DFT results

| Compound | Space group | Case | Functional | Remark | Result |
|---|---|---|---|---|---|
| Cl48 K7 Rb16 Rh8 Sn1 | Cm | - | HSEsol | - | theoretical energy band gap 2.59 eV |
| Ag4 S1 Se1 | P4mm | - | DFT-r2SCAN | - | theoretical derivative of the band gap with respect to ln V 5.83 eV; theoretical change in the smallest direct energy gap per unit volumetric strain 1.93 eV |
| Nb2 O15 P4 | P2₁ | Vac_O, 2a (0.48, 0.77, 0.72) | r²SCAN with HSE06 band edges | further charges may be stable | number of unpaired electrons per defect of charge +2 0.00; number of unpaired electrons per defect of charge +1 1; number of unpaired electrons per defect of charge 0 0.00 |
| Au3 Ti1 Zn3 | R3̄ | - | DFT-PBEsol | without LO-TO splitting | top zone-centre optical mode 220 1/cm |